DFT results

We ran r²SCAN on CuV4S8 [F-43m] and found that its cell volume is 906.4 Å³ and its number of formula units Z is 4.
We ran SevenNet-0 (machine-learned potential) on Pb₄Sn₃S₆Se [Cm] and found that its cell volume is 752.2 Å³ and its number of atoms in the cell is 28.